Computed values

[PBEsol] potassium manganese chloride K3MnCl5 [I4/mcm, #140]: Voigt–Reuss–Hill shear modulus = 8.09 GPa, E_Hill = 20.61 GPa, elastic tensor component C11 = 22.13 GPa, elastic tensor component C12 = 8.78 GPa, elastic tensor component C13 = 12.91 GPa, elastic tensor component C33 = 25.10 GPa
[Stillinger-Weber (force field)] Cd2Hg3S2Se3 [Cm]: Voigt–Reuss–Hill shear modulus = 25.88 GPa, E_Hill = 67.48 GPa, maximum phonon frequency at Γ (simulation cell) = 351.9 cm^-1, energy relative to the composition-weighted average of Cd5S2Se3 and Hg5S2Se3 in their Cm forms = -0.117 meV/atom, Poisson's ratio from the Hill-averaged bulk and shear moduli = 0.304, longitudinal sound velocity vl (polycrystalline) = 3.621 km/s
[PET-OMat-S (machine-learned potential)] Al2In3N3As2 [Cm, #8]: Voigt–Reuss–Hill shear modulus = 42.70 GPa, E_Hill = 110.6 GPa, Poisson's ratio from the Hill-averaged bulk and shear moduli = 0.296, HV (empirical estimate) = 6.447 GPa, longitudinal sound velocity vl (polycrystalline) = 5.206 km/s, isotropic aggregate VS = 2.804 km/s
[SevenNet-0 (machine-learned potential)] intermetallic NiRu7 [Fm-3m, #225]: Voigt–Reuss–Hill shear modulus = 20.38 GPa, E_Hill = 59.69 GPa, elastic tensor component C11 = 295.4 GPa, elastic tensor component C12 = 268.0 GPa, elastic tensor component C44 = 26.63 GPa, Poisson's ratio from the Hill-averaged bulk and shear moduli = 0.464
[SevenNet-0 (machine-learned potential)] Zn2AgBO4 [I-42m, #121]: Voigt–Reuss–Hill shear modulus = 43.56 GPa, E_Hill = 118.5 GPa, elastic tensor component C11 = 218.6 GPa, elastic tensor component C12 = 137.2 GPa, elastic tensor component C13 = 120.1 GPa, elastic tensor component C33 = 140.9 GPa
[MACE-MPA-0 (machine-learned potential)] intermetallic PdPt2Sn4 [Cm, #8]: Voigt–Reuss–Hill shear modulus = 28.39 GPa, E_Hill = 77.44 GPa, maximum phonon frequency at Γ (simulation cell) = 180.7 cm^-1, energy relative to the composition-weighted average of Pd3Sn4 and Pt3Sn4 in their C2/m forms = -7.918 meV/atom, Poisson's ratio from the Hill-averaged bulk and shear moduli = 0.364, longitudinal sound velocity vl (polycrystalline) = 3.498 km/s
[PET-OMat-S (machine-learned potential)] Ca2Cd2SiGe [Imma]: Voigt–Reuss–Hill shear modulus = 28.40 GPa, E_Hill = 71.07 GPa, maximum phonon frequency at Γ (simulation cell) = 225.4 cm^-1, energy relative to the composition-weighted average of CaCdGe and CaCdSi in their P4/nmm forms = 1.698 meV/atom, Poisson's ratio from the Hill-averaged bulk and shear moduli = 0.252, longitudinal sound velocity vl (polycrystalline) = 4.274 km/s
[PET-OMat-S (machine-learned potential)] Cu2SiS3 [Imm2, #44]: Voigt–Reuss–Hill shear modulus = 34.65 GPa, E_Hill = 90.68 GPa, Poisson's ratio from the Hill-averaged bulk and shear moduli = 0.308, longitudinal sound velocity vl (polycrystalline) = 5.662 km/s, isotropic aggregate VS = 2.980 km/s, θD from the mean sound velocity = 379.8 K
[MACE-MPA-0 (machine-learned potential)] ZnLaAsO [R-3m, #166]: Voigt–Reuss–Hill shear modulus = 40.58 GPa, E_Hill = 105.5 GPa, elastic tensor component C11 = 142.5 GPa, elastic tensor component C12 = 65.40 GPa, elastic tensor component C13 = 55.26 GPa, elastic tensor component C33 = 156.0 GPa
[PET-OMat-S (machine-learned potential)] intermetallic CuZrSn [P63mc, #186]: Voigt–Reuss–Hill shear modulus = 61.12 GPa, E_Hill = 152.8 GPa, elastic tensor component C11 = 187.7 GPa, elastic tensor component C12 = 72.81 GPa, elastic tensor component C13 = 65.13 GPa, elastic tensor component C33 = 143.9 GPa
[PET-MAD-S 1.6 (machine-learned potential)] NaYGe2S4 [P2/m, #10]: Voigt–Reuss–Hill shear modulus = 38.70 GPa, E_Hill = 96.38 GPa, Poisson's ratio from the Hill-averaged bulk and shear moduli = 0.245, longitudinal sound velocity vl (polycrystalline) = 5.526 km/s, isotropic aggregate VS = 3.210 km/s, θD from the mean sound velocity = 382.5 K
[MACE-MPA-0 (machine-learned potential)] MgY2SiN4 [I-42m]: Voigt–Reuss–Hill shear modulus = 37.62 GPa, E_Hill = 102.0 GPa, elastic tensor component C11 = 175.6 GPa, elastic tensor component C12 = 92.39 GPa, elastic tensor component C13 = 104.0 GPa, elastic tensor component C33 = 124.1 GPa
[r2SCAN] MgHg3SSe3 [P3m1]: Voigt–Reuss–Hill shear modulus = 14.02 GPa, E_Hill = 38.52 GPa, elastic tensor component C11 = 71.18 GPa, elastic tensor component C12 = 44.63 GPa, elastic tensor component C13 = 36.34 GPa
[MACE-MPA-0 (machine-learned potential)] RhCo6Pt [P4/mmm]: Voigt–Reuss–Hill shear modulus = 110.9 GPa, E_Hill = 281.6 GPa, elastic tensor component C11 = 309.4 GPa, elastic tensor component C12 = 151.2 GPa, elastic tensor component C13 = 150.7 GPa, elastic tensor component C33 = 308.5 GPa
[PET-OMat-S (machine-learned potential)] V2GaC [R3m]: Voigt–Reuss–Hill shear modulus = 117.7 GPa, E_Hill = 284.3 GPa, elastic tensor component C11 = 311.9 GPa, elastic tensor component C12 = 69.23 GPa, elastic tensor component C13 = 102.6 GPa, elastic tensor component C33 = 286.2 GPa
[MACE-MPA-0 (machine-learned potential)] titanium molybdenum arsenide TiMoAs [P-62m, #189]: Voigt–Reuss–Hill shear modulus = 79.14 GPa, E_Hill = 209.5 GPa, elastic tensor component C11 = 311.6 GPa, elastic tensor component C12 = 175.0 GPa, elastic tensor component C13 = 134.2 GPa, elastic tensor component C33 = 280.6 GPa